DFT results

Crystal, Space group, System, Theory, Remark, Result
SrGe2F6, C2/c, -, r2SCAN, -, isochoric specific heat at 298 K 0.569 J/(g K)
NiBi2, C2/m, -, r2SCAN, -, volume 24.1 Å³/atom
Fe6Co2MnNi, P4mm, -, mBEEF, -, computed band gap 0.00 eV
VCoGe, P63mc, -, PET-OMat-S (machine-learned potential), -, energy of formation -0.28 eV/atom
Y2GeCl2, R-3m, "sheet, 3 layers", r²SCAN+D3(BJ), -, cleavage energy 0.22 J/m2
Ga5P3Se3, Pmm2, "phosphorus-on-gallium antisite (PGa), position 1a, x/a = 0, y/b = 0, z/c = 0", r²SCAN with HSE06 band edges, further charges may be stable, unpaired electrons (charge +1) 1; unpaired electrons (charge 0) 0.00; unpaired electrons (charge -1) 1; unpaired electrons (charge -2) 0.00
NbRhAuZn, I-4m2, -, PET-OMat-S (machine-learned potential), -, elastic constant C44 49.15 GPa; Poisson's ratio (Hill average) 0.378
Sc5Zr, Amm2, -, r2SCAN, -, log moment slope with log volume 0.30; hydrostatic bulk modulus 61.5 GPa
Pd4Ga3Si, R3, -, r2SCAN, -, elastic constant (C15) -4.8 GPa
Hf3InN, Pm-3m, -, PBEsol, -, energy of formation -0.82 eV/atom
MgCdSi2As4, I-4, "iron dopant on a magnesium site (FeMg), in the growth environment that most promotes this defect", r²SCAN with HSE06 band edges, -, formation energy with Fermi level at valence band top (charge +2) 1.10 eV; formation energy with Fermi level at valence band top (charge +1) 0.57 eV; formation energy with Fermi level at valence band top (charge 0) 0.84 eV; formation energy with Fermi level at valence band top (charge -1) 2.17 eV; formation energy with Fermi level at valence band top (charge -2) 4.67 eV
BaSr2CaPt, P4/mmm, -, r2SCAN, -, computed band gap with spin-orbit coupling 0.00 eV
CaLaGa2, P4/mmm, -, r2SCAN, -, "electrons per atom (filled shells, Ga 4p) 2.3; band centre from the Fermi level (filled shells, Ga 4p) -1.46 eV"
InGa2AlSe6, C2/c, -, HSE06, -, computed band gap 1.08 eV
InGa5Bi6, P3m1, -, PBEsol, without LO-TO splitting, top optical phonon 175 cm-1
Y3PtGa3Sn2, P-62m, -, r2SCAN, -, field gradient Vzz (Y) 1.19 ×10²¹ V/m²; field gradient's asymmetry (Y) 0.74; field gradient Vzz (Ga) -6.51 ×10²¹ V/m²; field gradient's asymmetry (Ga) 0.24; quadrupole coupling size (Ga) 26.9 MHz; highest NQR line (Ga) 13.6 MHz